Sn2Si4C3Ge3 (space group P3m1) was studied in DFT (r2SCAN), where its conventional cell volume (Z = 1) equals 211.3 Å³.
AgCuAl2S4 (silver copper aluminum sulfide) (space group I-4) was studied in PET-OMAD-S (machine-learned potential), where its unit cell volume (Z = 2) equals 309.0 Å³ and its volume per atom equals 19.31 Å³.
Within DFT-LDA, HfRuI6 (hafnium ruthenium iodide) (space group P-31m) is found to have a volume of the unit cell (8 atoms) of 265.0 Å³.
Within DFT (r2SCAN), V2Mn2Fe2Si5 (space group Ibam) is found to have a conventional cell volume of 525.4 Å³ and a number of atoms in the cell of 44.
lead pyrovanadate (Pb2V2O7) (space group C2/m) was studied in DFT (r2SCAN), where its volume of the unit cell (Z = 2) equals 357.5 Å³ and its volume per atom equals 16.25 Å³.
Ge2STe (space group P4/mmm) was studied in DFT (PBE), where its unit cell volume equals 95.23 Å³, its number of formula units Z equals 1 and its volume per atom equals 23.81 Å³.
Mn2NbS6 (manganese niobium sulfide) (space group P-31m) was studied in r²SCAN+rVV10, where its unit cell volume equals 169.0 Å³ and its number of atoms in the cell equals 9.
Within DFT (PBE), 2H-zinc sulfide is found to have a cell volume V of 81.10 Å³ and a number of formula units Z of 2.
Within DFT (r2SCAN), intermetallic Li2Mg2In (space group R-3m) is found to have a unit cell volume (hexagonal axes, 15 atoms) of 293.9 Å³.
cesium lead bromide (CsPbBr3) (space group Amm2) was studied in DFT (PBE), where its cell volume V equals 840.5 Å³, its number of formula units Z equals 4 and its volume per atom equals 42.02 Å³.
Within r²SCAN+D3(BJ), WZrS3Se (space group P3m1) is found to have a unit cell volume (6 atoms) of 124.1 Å³.
Within r²SCAN+rVV10, SrCaSi (strontium calcium silicide) (space group Pnma) is found to have a conventional cell volume of 359.3 Å³ and a number of formula units Z of 4.
Cd4SO3 (space group Pm-3m) was studied in MACE-MPA-0 (machine-learned potential), where its unit-cell volume (8 atoms) equals 122.6 Å³.
Within DFT (r2SCAN), Rh3Be4 (space group R-3m) is found to have a unit-cell volume (hexagonal axes, 21 atoms) of 218.8 Å³.
Within rev-vdW-DF2, PtTe (platinum telluride) (space group R-3m) is found to have a cell volume V (hexagonal axes, Z = 6) of 278.8 Å³.
Within DFT (r2SCAN), intermetallic Zn3Al (space group R-3m) is found to have a cell volume (hexagonal axes, Z = 6) of 352.3 Å³.